Calculated properties

Ga2S3 (I41md), at 300 K by r2SCAN+rVV10 => frequency at 50% cumulative lattice thermal conductivity for 100 nm grains 52 cm⁻¹, frequency at 90% cumulative lattice thermal conductivity for 100 nm grains 174 cm⁻¹
non-crystalline SiO2–B2O3–ZnO (72.6 mol% SiO2, 19 mol% B2O3, 8.3 mol% ZnO) by r2SCAN+rVV10 (remark: a learned potential made the glass) => ion-clamped dielectric constant 2.19, εs 4.14
Pt7Au (Fm-3m, cubic) by DFT-r2SCAN => N(EF) including spin-orbit coupling 1.19 per eV per atom
Sr5Nb4O15 (10-10) surface (P-3c1, trigonal), O-terminated, with Sr2NbO2 beneath, from the bulk band edges by DFT-HSE06 => conduction band minimum below the vacuum level 2.54 eV